First-principles data

| formula | symmetry | system | functional | remark | result |
|---|---|---|---|---|---|
| Sn₃P₂Se₆ | P3̄ | - | r2SCAN+rVV10 | - | colour CIELAB (L*) 69; colour CIELAB (a*) 0.00; colour CIELAB (b*) -2; colour CIELAB (C*) 2 |
| La₂NiRhZn₄(001) surface | Amm2 | terminated by half a layer of La, with 2 Zn and Ni beneath and, on the other side, terminated by half a layer of La, with La, 2 Zn and Rh beneath | r2SCAN | - | mean surface energy 1.14 J/m²; mean tensile surface stress averaged over directions 1.2 N/m |
| Ba2ZnGe2O7 | P-421m | - | r2SCAN | - | nearest neighbours (Ge–O) 1.72 Å; nearest neighbours (Zn–O) 1.97 Å; nearest neighbours (Ba–O) 2.67 Å |
| SrRhIrB₂ | I4̄m2 | - | r2SCAN | - | mean Bader charge (Sr) 1.43 e; mean Bader charge (Rh) -0.40 e; mean Bader charge (Ir) -0.76 e; mean Bader charge (B) -0.13 e |
| CuInPd | P2₁/m | - | LDA | - | calculated band gap 0.00 eV |
| SrPdAuGa2 | Cmme | neutral Au-on-Ga antisite (4-fold site), 30-atom cell, from the pure elements | r2SCAN | - | formation energy 0.22 eV |
| Sc₄Co₂Ga₅ | P2/m | - | r2SCAN with spin–orbit coupling | - | spin magnetisation 0.07 T |
| MoO3 | Cmcm | holes | r2SCAN with spin–orbit coupling | The undoped crystal's own electrons and holes change the coefficient by 10 μV/K or more up to 10¹⁸ per cm³ at 300 K, up to 10²⁰ at 600 K and up to 10²⁰ at 900 K, and the second set's often at heavier doping and lower temperature too. Those values, of which some even have their sign reversed, hang on the gap, and on giving electrons and holes the same relaxation time. r2SCAN usually makes a gap too narrow. HSE06 gives these bands a gap of 1.10 eV | Seebeck coefficient at 600 K (doping 1e+18 per cm³) -219 μV/K; Seebeck coefficient at 600 K (doping 1e+19 per cm³) -53 μV/K; Seebeck coefficient at 600 K (doping 1e+20 per cm³) 314 μV/K; Seebeck coefficient at 600 K (doping 1e+21 per cm³) 143 μV/K |
| La₅V₃O₇Se₆(011) surface | Pmmn | OSe-terminated, with La beneath | r2SCAN | - | outer atoms move out from slab middle (O) -0.18 Å; outer atoms move out from slab middle (Se) 0.13 Å |
| GaGeSbSe4 | R3m | on the lattice of ScGeSbSe4 | r2SCAN+rVV10 | - | lowest optical phonon at the zone centre (negative if imaginary) 21.54 cm⁻¹ |
| Na9Ag3BiNb3O16 | R3m | - | r2SCAN | - | formation energy -1.91 eV/atom |
| α-CoSO₄ | - | - | r2SCAN+U | - | calculated least direct gap 3.64 eV |
| Mg₄Zn₂Al | R3̄m | - | r2SCAN | - | colour CIELAB (L*) 91; colour CIELAB (a*) 1; colour CIELAB (b*) 0.00; colour CIELAB (C*) 1 |
| C₁₄H₁₄B₂N₂O₁₂Pt | P1̄ | - | r2SCAN+rVV10 | - | quadrupole coupling size (B) 2.90 MHz; highest NQR line (B) 1.47 MHz |
| amorphous Ga37Mg29In28Sn6 oxide | - | - | r2SCAN+rVV10 | a learned potential made the glass | harmonic heat capacity (100 K) 0.193 J/(g K); harmonic heat capacity (150 K) 0.295 J/(g K); harmonic heat capacity (200 K) 0.375 J/(g K); harmonic heat capacity (250 K) 0.435 J/(g K); harmonic heat capacity (300 K) 0.479 J/(g K); harmonic heat capacity (400 K) 0.533 J/(g K) |
| P63/mmc Hf(0001) on Pm-3m LaAlO3(110) | - | - | r2SCAN+rVV10 | - | shortest distance across 2.00 Å; interface dipole 1.86 eV |
| PbZn₂O₃ | Immm | - | PBEsol+U | - | electron effective mass 0.92 m_e |
| ZrNi₂Si₂ on a Si(001) substrate | - | - | r2SCAN | - | interface energy 1.13 J/m² |
| FeB₄(101̄0) surface | P6₃/mmc | 4.9 Å thick film | PBEsol+DMFT | - | largest lasting moment of a d shell in the paramagnet 1.929 μB; largest instantaneous moment of a d shell 2.377 μB |
| K2BiInBr6 | R3 | - | r2SCAN+rVV10 | - | volume 37.7 Å³/atom |
| Sr₃GeO₅ | P4/ncc | strontium self-interstitial (Srᵢ), at the allowed chemical potentials that minimize its formation energy | r2SCAN with HSE06 band edges | further charges may be stable | formation energy with Fermi level in mid gap 4.05 eV |
| alpha-NiMoO₄ | - | - | r2SCAN+U+rVV10 | the magnetic order is undecided | magnetic moment 0.33 μB/atom |
| TbNiAl₂(010) surface | Cmcm | Tb-terminated, with 2 Al beneath | r2SCAN | - | work function 2.63 eV |
| Hf₃AlO | Cmcm | - | PBEsol | - | magnetic moment 0.00 μB/atom |